Simulation summary

crystal; symmetry; method; result
rhombohedral C8H24F6N2Tc; R-3; r2SCAN+rVV10 shifted to the HSE06 gap; "long-wavelength limit of the optical refractive index n∞ 1.50; electronic part of the relative permittivity (εel) 2.26; refractive index at a wavelength of 589 nm 1.51; zero-frequency electronic birefringence Δn(0) 0.002; birefringence at a wavelength of 589 nm 0.002; Abbe no. 74"
orthorhombic BaPuO4; Pbcm; r2SCAN shifted to the HSE06 gap; "long-wavelength limit of the optical refractive index n∞ 2.18; electronic part of the relative permittivity (εel) 4.77; refractive index at a wavelength of 589 nm 2.35; zero-frequency electronic birefringence Δn(0) 0.118; birefringence at a wavelength of 589 nm 0.330; lowest photon energy with direct absorption coefficient α_dir ≥ 1 μm⁻¹ 2.52 eV"
triclinic C10H15ClN4OSZn; P-1; r2SCAN+rVV10 shifted to the HSE06 gap; "long-wavelength limit of the optical refractive index n∞ 1.90; electronic part of the relative permittivity (εel) 3.63; refractive index at a wavelength of 589 nm 2.06; zero-frequency electronic birefringence Δn(0) 0.604; birefringence at a wavelength of 589 nm 0.914; lowest photon energy with direct absorption coefficient α_dir ≥ 1 μm⁻¹ 2.80 eV"
PbThI6; P-31c; r2SCAN shifted to the HSE06 gap+SOC; "long-wavelength limit of the optical refractive index n∞ 2.36; electronic part of the relative permittivity (εel) 5.55; refractive index at a wavelength of 589 nm 2.64; zero-frequency electronic birefringence Δn(0) 0.015; birefringence at a wavelength of 589 nm 0.046; lowest photon energy with direct absorption coefficient α_dir ≥ 1 μm⁻¹ 2.55 eV"
Ag2SiS3; Cmc21; r2SCAN shifted to the HSE06 gap; "long-wavelength limit of the optical refractive index n∞ 2.44; electronic part of the relative permittivity (εel) 5.94; refractive index at a wavelength of 589 nm 2.59; zero-frequency electronic birefringence Δn(0) 0.030; birefringence at a wavelength of 589 nm 0.049; lowest photon energy with direct absorption coefficient α_dir ≥ 1 μm⁻¹ 2.85 eV"
orthorhombic LuSBr; Pmmn; r2SCAN+rVV10 shifted to the HSE06 gap; "long-wavelength limit of the optical refractive index n∞ 2.14; electronic part of the relative permittivity (εel) 4.58; refractive index at a wavelength of 589 nm 2.22; zero-frequency electronic birefringence Δn(0) 0.113; birefringence at a wavelength of 589 nm 0.146; Abbe no. 20"
tetragonal Sr2AlWO6; I4/mmm; r2SCAN+U shifted to the HSE06 gap; "long-wavelength limit of the optical refractive index n∞ 2.12; electronic part of the relative permittivity (εel) 4.51; refractive index at a wavelength of 589 nm 2.21; zero-frequency electronic birefringence Δn(0) 0.066; birefringence at a wavelength of 589 nm 0.039; lowest photon energy with direct absorption coefficient α_dir ≥ 1 μm⁻¹ 2.84 eV"
monoclinic C6H6NBr; P21/m; r2SCAN+rVV10 shifted to the HSE06 gap; "long-wavelength limit of the optical refractive index n∞ 1.78; electronic part of the relative permittivity (εel) 3.15; refractive index at a wavelength of 589 nm 1.82; zero-frequency electronic birefringence Δn(0) 0.431; birefringence at a wavelength of 589 nm 0.480; Abbe no. 26"